* Pr2Ni2Sn (space group #71): r²SCAN Eliashberg coupling constant λ 0.48, relative contribution of the three lowest phonon branches to λ 46 %, critical temperature for superconductivity with the 4f electrons treated as nonmagnetic 0.53 K, anisotropic superconducting Tc neglecting 4f magnetic moments 0.69 K, Tc (McMillan, no 4f moments) 0.62 K, Tc (Allen-Dynes, no 4f moments) 0.63 K
* LaPdCuAl5 (space group #44): r²SCAN Eliashberg coupling constant λ 0.36, relative contribution of the three lowest phonon branches to λ 28 %, superconducting critical temperature Tc 0.13 K, anisotropic superconducting transition temperature 0.15 K, McMillan Tc 0.15 K, critical temperature Tc estimated with the Allen–Dynes equation 0.15 K
* IrAl4Ge (space group #141): PBEsol+SOC Eliashberg coupling constant λ 0.33, relative contribution of the three lowest phonon branches to λ 20 %, superconducting critical temperature Tc 0.00 K, anisotropic superconducting transition temperature 0.00 K, phonon-enhanced Sommerfeld coefficient 4.8 mJ/(K² mol of formula units), D(EF) including both spins 0.26 per eV per atom
* GeSbTe3 (space group #160): PBEsol+SOC Eliashberg coupling constant λ 0.59, relative contribution of the three lowest phonon branches to λ 39 %, superconducting critical temperature Tc 1.1 K, anisotropic superconducting transition temperature 1.2 K, McMillan Tc 1.3 K, critical temperature Tc estimated with the Allen–Dynes equation 1.4 K
* Ca3Ag2Al7 (space group R-3m): r²SCAN Eliashberg coupling constant λ 0.34, relative contribution of the three lowest phonon branches to λ 11 %, superconducting critical temperature Tc 0.00 K, anisotropic superconducting transition temperature 0.10 K, phonon-enhanced Sommerfeld coefficient 14 mJ/(K² mol of formula units), D(EF) including both spins 0.37 per eV per atom
* ErIr3B2 (space group P6/mmm): r²SCAN Eliashberg coupling constant λ 1.08, relative contribution of the three lowest phonon branches to λ 62 %, critical temperature for superconductivity with the 4f electrons treated as nonmagnetic 6.7 K, anisotropic superconducting Tc neglecting 4f magnetic moments 8.0 K, Tc (McMillan, no 4f moments) 7.3 K, Tc (Allen-Dynes, no 4f moments) 7.8 K
* LaRhSi2 (space group #63): r²SCAN Eliashberg coupling constant λ 0.70, relative contribution of the three lowest phonon branches to λ 33 %, superconducting critical temperature Tc 4.3 K, anisotropic superconducting transition temperature 4.6 K, McMillan Tc 4.8 K, critical temperature Tc estimated with the Allen–Dynes equation 5.0 K [experiment: superconducting temperature = 3.42 K (oC16 (CeNiSi2 type))]
* TiNi2Cu (space group #59): r²SCAN Eliashberg coupling constant λ 0.23, relative contribution of the three lowest phonon branches to λ 21 %, superconducting critical temperature Tc 0.00 K, anisotropic superconducting transition temperature 0.00 K, phonon-enhanced Sommerfeld coefficient 5.6 mJ/(K² mol of formula units), D(EF) including both spins 0.49 per eV per atom
* Ba2PtCu (space group #160): r²SCAN Eliashberg coupling constant λ 0.35, relative contribution of the three lowest phonon branches to λ 41 %, superconducting critical temperature Tc 0.00 K, anisotropic superconducting transition temperature 0.10 K, phonon-enhanced Sommerfeld coefficient 13 mJ/(K² mol of formula units), D(EF) including both spins 0.99 per eV per atom
* Mn6AlGe (space group #123): GGA-PBEsol electron-phonon mass enhancement parameter λ of minority-spin carriers 1.29, minority-spin transport electron-phonon coupling constant 1.03
* LaIrAs (space group #109): r²SCAN Eliashberg coupling constant λ 0.79, relative contribution of the three lowest phonon branches to λ 33 %, superconducting critical temperature Tc 3.9 K, anisotropic superconducting transition temperature 3.9 K, McMillan Tc 4.1 K, critical temperature Tc estimated with the Allen–Dynes equation 4.3 K [experiment: electron–phonon coupling constant = 0.58, superconducting temperature = 3.1 K]
* Ta4NiP (space group #124): r²SCAN Eliashberg coupling constant λ 0.49, relative contribution of the three lowest phonon branches to λ 14 %, superconducting critical temperature Tc 1.2 K, anisotropic superconducting transition temperature 1.3 K, McMillan Tc 1.3 K, critical temperature Tc estimated with the Allen–Dynes equation 1.4 K
* Ni4Pd5 (space group #139): GGA-PBEsol electron-phonon mass enhancement parameter λ of minority-spin carriers 0.47, minority-spin transport electron-phonon coupling constant 0.50
* Sc3Cu4Ge2Si2 (space group #71): r²SCAN Eliashberg coupling constant λ 0.13, relative contribution of the three lowest phonon branches to λ 15 %, superconducting critical temperature Tc 0.00 K, anisotropic superconducting transition temperature 0.00 K, phonon-enhanced Sommerfeld coefficient 4.9 mJ/(K² mol of formula units), D(EF) including both spins 0.17 per eV per atom
* Fe2NiPt3 (space group #65): GGA-PBEsol electron-phonon mass enhancement parameter λ of minority-spin carriers 0.63, minority-spin transport electron-phonon coupling constant 0.59
* SrCuSn2 (space group #63): PBEsol+SOC Eliashberg coupling constant λ 0.52, relative contribution of the three lowest phonon branches to λ 49 %, superconducting critical temperature Tc 0.60 K, anisotropic superconducting transition temperature 0.87 K, McMillan Tc 0.71 K, critical temperature Tc estimated with the Allen–Dynes equation 0.73 K
* Ni7Pt (space group #225): GGA-PBEsol electron-phonon mass enhancement parameter λ of minority-spin carriers 0.35, minority-spin transport electron-phonon coupling constant 0.39
* ErNi4B (space group P6/mmm): r²SCAN Eliashberg coupling constant λ 0.24, relative contribution of the three lowest phonon branches to λ 16 %, critical temperature for superconductivity with the 4f electrons treated as nonmagnetic 0.00 K, anisotropic superconducting Tc neglecting 4f magnetic moments 0.00 K, phonon-enhanced Sommerfeld coefficient 6.3 mJ/(K² mol of formula units), D(EF) including both spins 0.36 per eV per atom
* LaHf2Ir2 (space group #139): PBEsol+SOC Eliashberg coupling constant λ 0.50, relative contribution of the three lowest phonon branches to λ 46 %, superconducting critical temperature Tc 0.70 K, anisotropic superconducting transition temperature 0.81 K, McMillan Tc 0.83 K, critical temperature Tc estimated with the Allen–Dynes equation 0.84 K
* A15 Mo3Pt: PBEsol+SOC Eliashberg coupling constant λ 1.04, relative contribution of the three lowest phonon branches to λ 39 %, superconducting critical temperature Tc 9.0 K, anisotropic superconducting transition temperature 10 K, McMillan Tc 9.2 K, critical temperature Tc estimated with the Allen–Dynes equation 9.8 K [experiment: superconducting temperature = 4.6 K (A15, composition may be off stoichiometry)]
* Ta3W (space group #123): r²SCAN Eliashberg coupling constant λ 0.70, relative contribution of the three lowest phonon branches to λ 39 %, superconducting critical temperature Tc 3.9 K, anisotropic superconducting transition temperature 4.1 K, McMillan Tc 4.2 K, critical temperature Tc estimated with the Allen–Dynes equation 4.3 K
* KCu4Se3 (space group #123): r²SCAN Eliashberg coupling constant λ 0.31, relative contribution of the three lowest phonon branches to λ 46 %, superconducting critical temperature Tc 0.00 K, anisotropic superconducting transition temperature 0.00 K, phonon-enhanced Sommerfeld coefficient 9.4 mJ/(K² mol of formula units), D(EF) including both spins 0.38 per eV per atom
* ScCd3 (space group #194): r²SCAN Eliashberg coupling constant λ 0.30, relative contribution of the three lowest phonon branches to λ 19 %, superconducting critical temperature Tc 0.00 K, anisotropic superconducting transition temperature 0.00 K, phonon-enhanced Sommerfeld coefficient 6.6 mJ/(K² mol of formula units), D(EF) including both spins 0.54 per eV per atom
* ThPtGa (space group #189): r²SCAN Eliashberg coupling constant λ 0.34, relative contribution of the three lowest phonon branches to λ 36 %, superconducting critical temperature Tc 0.00 K, anisotropic superconducting transition temperature 0.00 K, phonon-enhanced Sommerfeld coefficient 3.7 mJ/(K² mol of formula units), D(EF) including both spins 0.39 per eV per atom
* Ca2Ir2Cu (space group #71): PBEsol+SOC Eliashberg coupling constant λ 0.27, relative contribution of the three lowest phonon branches to λ 37 %, superconducting critical temperature Tc 0.00 K, anisotropic superconducting transition temperature 0.00 K, phonon-enhanced Sommerfeld coefficient 6.3 mJ/(K² mol of formula units), D(EF) including both spins 0.42 per eV per atom
* Mg4AuIn2 (space group #139): PBEsol+SOC Eliashberg coupling constant λ 0.35, relative contribution of the three lowest phonon branches to λ 26 %, superconducting critical temperature Tc 0.00 K, anisotropic superconducting transition temperature 0.00 K, phonon-enhanced Sommerfeld coefficient 7.4 mJ/(K² mol of formula units), D(EF) including both spins 0.33 per eV per atom
* ZrCu2Zn3 (space group #191): r²SCAN Eliashberg coupling constant λ 0.49, relative contribution of the three lowest phonon branches to λ 60 %, superconducting critical temperature Tc 0.68 K, anisotropic superconducting transition temperature 0.79 K, McMillan Tc 0.79 K, critical temperature Tc estimated with the Allen–Dynes equation 0.80 K
* Hf3Rh2In3 (space group #189): PBEsol+SOC Eliashberg coupling constant λ 0.34, relative contribution of the three lowest phonon branches to λ 21 %, superconducting critical temperature Tc 0.00 K, anisotropic superconducting transition temperature 0.00 K, phonon-enhanced Sommerfeld coefficient 11 mJ/(K² mol of formula units), D(EF) including both spins 0.44 per eV per atom